First-principles data

We ran DFT (PBEsol) on tetragonal BaLaMg₂ (P4/mmm) and found that its wavenumber of the lowest-lying optical phonon at the Brillouin zone centre (negative if imaginary) is 31.67 1/cm.

We ran DFT (r2SCAN) on orthorhombic ZrMoB₃ (Cmcm) and found that its width of the energy range where the principal components of Re ε differ in sign is 0.00 eV and its average interband ε₂ between 800 and 2500 nm is 36.

When cubic YGa (Pm3̄m) is calculated with DFT (r2SCAN), the ħω_p (intraband, unscreened) is 4.23 eV, the first (lowest) plasmon energy is 13.63 eV, the interband transition threshold is 0.48 eV, the plasmonic FOM (−Re ε/Im ε) at 633 nm is 0.10, the solar-weighted absorptance of an optically thick sample is 39 % and the visible light transmittance of a 10 nm film is 15 %.

When trigonal Sr₂Pd₁₂P₇ (P3̄) is calculated with DFT (r2SCAN), the n(Pd 4d) per atom summed over filled states is 9.2, the DOS-weighted average of E − E_F over occupied Pd 4d states is -3.69 eV, the n(P 3p) per atom summed over filled states is 3.7 and the DOS-weighted average of E − E_F over occupied P 3p states is -4.55 eV.

We ran DFT (r2SCAN) on tetragonal Ba₂Pd₃AuSn₄ (P4̄m2) and found that its width of the energy range where the principal components of Re ε differ in sign is 0.00 eV and its average interband ε₂ between 800 and 2500 nm is 33.

When tetragonal Pt₁₅AlSn₄ (P4/mmm) is calculated with DFT (r2SCAN), the formation energy per atom is -0.46 eV/atom.

When hexagonal Rb₆Ag₂O (P6₃mc) is calculated with DFT (r2SCAN), the plasma frequency is 1.84 eV, the rms band velocity at the Fermi level is 3.77 ×10⁵ m/s, the ρλ is 56.0 ×10⁻¹⁶ Ω m², the minimum plasma frequency is 1.61 eV, the largest principal plasma frequency is 1.94 eV and the electrical resistivity times electron mean free path (ρ·λ) for transport along the best axis is 51.1 ×10⁻¹⁶ Ω m².

We ran DFT (r2SCAN) on the (101̄4) facet of rhombohedral Cu₄Ti₇S₁₆ (R3m) (CuTi₃S₈-terminated, with 2 Cu beneath) and found that its vacuum work function is 5.57 eV.

We ran r2SCAN+rVV10 on rhombohedral Rb₃Tl₃PuBr₈ (R3̄m) and found that its formation energy per atom is -1.50 eV/atom.

We ran DFT (r2SCAN) on hexagonal Y₃NiAlS₇ (P6₃) (calculated at 600 K) and found that its cubic force at classical thermal amplitudes (% of harmonic) is 25, its percent of heat-carrying phonon scattering due to four-phonon processes is 7 and its percentage contribution of tunneling to thermal conductivity is 29.

We ran DFT (r2SCAN) on yavapaiite-type BaHf(PO₄)₂ and found that its B_0 is 63 GPa.

We ran DFT (r2SCAN) on monoclinic Sr₄Pd₂Ag (Cm) and found that its mean atoms-in-molecules (AIM) basin volume for Sr is 25.4 Å³, its mean atoms-in-molecules (AIM) basin volume for Pd is 41.2 Å³ and its mean atoms-in-molecules (AIM) basin volume for Ag is 44.1 Å³.

We ran hybrid DFT (HSE06) on cubic Sr₄ZnFe₃O₁₂ (Im3̄m) and found that its largest absolute integrated magnetization in any Fe atomic sphere is 3.09 Bohr magnetons.

When interstitial H next to interstitial O in HfZrO4 (Pc) (an ordered alloy) is calculated with DFT (r2SCAN), the binding energy of the complex ((Hᵢ–Oᵢ)[+] from Hᵢ[+] + Oᵢ[0], > 0 is attractive) is 0.05 eV, the binding energy of the complex ((Hᵢ–Oᵢ)[-] from Hᵢ[+] + Oᵢ[2-], > 0 is attractive) is 0.72 eV and the binding energy of the complex ((Hᵢ–Oᵢ)[3-] from Hᵢ[-] + Oᵢ[2-], > 0 is attractive) is 0.38 eV.

When orthorhombic ordered Cs₀.₇₅Na₀.₂₅Te (Immm) (uniaxial strain ε = -1.6% along [001]) is calculated with PET-OMAD-S (machine-learned potential), the E_strained − E_unstrained is 0.866 meV atom⁻¹ and the uniaxial stress (tension positive) is -0.364 GPa.

We ran r2SCAN+rVV10 on C18H15BrO3 (P21) and found that its calculated energy gap is 2.95 eV.

We ran DFT (PBEsol) on Ni4PdAl3 (P4/mmm) and found that its formation energy per atom is -0.58 eV/atom.

When AgInGeSe4 (I-4) is calculated with r2SCAN+SOC, the intrinsic Seebeck coefficient along the a axis at 900 K is -658 μV K⁻¹ and the thermoelectric power of the undoped crystal parallel to the c axis at 900 K is -535 μV K⁻¹.

When orthorhombic calcium metastannate (Imma) is calculated with DFT (r2SCAN), the calculated density is 5.451 g cm⁻³, the mean nearest-neighbor separation is 2.110 angstrom, the unit-cell parameter a is 5.649 angstrom, the b is 7.932 angstrom, the length of lattice vector c is 5.624 angstrom and the smallest separation between any tin atom and another atom is 2.051 angstrom. Experimentally, CaSnO3 (perovskite type, Pnma) has a density of 5.572 g/cm³ (X-ray cell volume).

When tetragonal ZrTaNb₂ (P4/mmm) is calculated with DFT (r2SCAN), the Re(ε) at 633 nm is -8.4 and the optical dielectric constant (imaginary part, 633 nm) is 13.

We ran r2SCAN+rVV10 on Fd-3m La2Hf2O7(110) on Pn-3m Cu2O(110) and found that its work per unit area to separate the interface into two free surfaces is 1.22 J m-2, its shortest distance across the interface is 1.77 angstrom and its interface dipole potential step ΔV is -1.39 eV.

We ran r2SCAN+rVV10 on C4H13GaN2 (P-1) and found that its energy above hull (E_hull) is 174 meV atom⁻¹, its atomisation energy per atom is 3.82 eV/atom and its calculated density is 1.52 g cm⁻³.

We ran DFT (r2SCAN) on cubic ordered Ta₀.₅Nb₀.₅Mo (Fm3̄m) and found that its calculated density is 11.61 g cm⁻³, its formation energy with respect to competing phases is 3 meV atom⁻¹, its atomisation energy per atom is 6.58 eV/atom and its DOS at the Fermi level is 0.54 per eV per atom.

When monoclinic AlVSe₄ (P2/m) is calculated with r2SCAN+D3(BJ), the volume is 21.3 Å³/atom.

When Cu2Sb-type manganese aluminum germanide (at p = 5 GPa) is calculated with DFT (r2SCAN), the total magnetic moment per atom is 0.77 Bohr magnetons per atom. When MnAlGe (Cu2Sb type, P4/nmm) at ambient pressure is measured, the saturation moment per atom is 0.567 μB (spontaneous moment).

We ran HSE06+SOC on electrons in Ba(SCN)2 (C2/c) and found that its 300 K Seebeck coefficient when doped to 1e+18 carriers per cubic centimeter is -700 μV K⁻¹, its 300 K Seebeck coefficient when doped to 1e+19 carriers per cubic centimeter is -502 μV K⁻¹, its 300 K Seebeck coefficient when doped to 1e+20 carriers per cubic centimeter is -307 μV K⁻¹ and its 300 K Seebeck coefficient when doped to 1e+21 carriers per cubic centimeter is -123 μV K⁻¹.

We ran hybrid DFT (HSE06) on Cd5S3Te2 (I-4m2) (-1.5% uniaxial strain along [001]) and found that its unit-cell parameter a is 4.399 angstrom, its length of lattice vector c is 29.98 angstrom, its calculated density is 5.229 g cm⁻³, its mean nearest-neighbor separation is 2.643 angstrom, its smallest first-neighbour distance of sulfur is 2.571 angstrom and its longest S–X distance (X = first-shell neighbor) is 2.584 angstrom.

We ran r2SCAN+U on rhombohedral MgTiMo(PO₄)₃ (R3c) and found that its rigidity modulus is 52 GPa and its Young's modulus is 137 GPa.

When Sc3NiRh2In3 (P-62m) is calculated with DFT (r2SCAN), the plasma frequency is 3.62 eV, the rms band velocity at the Fermi level is 3.87 ×10⁵ m/s, the ρλ is 16.0 ×10⁻¹⁶ Ω m², the minimum plasma frequency is 3.28 eV, the largest principal plasma frequency is 4.22 eV and the electrical resistivity times electron mean free path (ρ·λ) for transport along the best axis is 12.9 ×10⁻¹⁶ Ω m².

When RhPt2NiAl4 (Cmmm) is calculated with PET-OMat-S (machine-learned potential), the wavenumber of the lowest-lying optical phonon at the Brillouin zone centre (negative if imaginary) is 66.76 1/cm.

We ran DFT (r2SCAN) on post-perovskite MgGeO3 (Cmcm) and found that its unit-cell parameter a is 2.809 angstrom, its b is 9.342 angstrom, its length of lattice vector c is 6.931 angstrom, its calculated density is 5.292 g cm⁻³, its mean nearest-neighbor separation is 1.929 angstrom and its avg. distance from Ge to its 6 NNs is 1.905 angstrom. As measured, MgGeO3 (ilmenite, R-3) has a density of 4.97 g/cm³.

When NbCoIrGa (F-43m) is calculated with DFT (r2SCAN), the saturation magnetization is 0.40 T.